Calculated properties

1. Sr₆ZnIn in I4/mmm: DFT-r2SCAN Bader volume averaged over Sr sites 39.7 Å3, Bader volume averaged over Zn sites 49.8 Å3, Bader volume averaged over In sites 60.7 Å3
2. P6/mmm TaB2(10-11) on I41/amd GdVO4(110): r2SCAN+rVV10 (remark: this method failed a lab check: work of separation) ideal work of separation 1.16 J m⁻²
3. stannite-type Cu₂CdSnSe₄: r2SCAN + spin-orbit coupling (remark: The undoped crystal's own electrons and holes change the coefficient by 10 μV/K or more up to 10¹⁹ per cm³ at 300 K, up to 10²⁰ at 600 K and up to 10²⁰ at 900 K, and the second set's often at heavier doping and lower temperature too. Those values, of which some even have their sign reversed, hang on the gap, and on giving electrons and holes the same relaxation time. r2SCAN can close a real gap) S (undoped, 300 K) -65 μV K⁻¹, S (undoped, 600 K) -52 μV K⁻¹, S (undoped, 900 K) -48 μV K⁻¹
4. α-Mg₂V₂O₇, vanadium self-interstitial: DFT-HSE06 ε(3+/4+) − Ev 0.91 eV, Ec − ε(3+/4+) 3.87 eV, ε(+/2+) − Ev 2.93 eV, Ec − ε(+/2+) 1.86 eV